Q: What does r2SCAN give for V2Ni3Si (P63/mmc)?
A: The magnetic moment is 3.87 μB/formula unit.

Q: What does r2SCAN give for diiron silicide (P-3m1, #164)?
A: The magnetic moment is 0.00 μB/formula unit.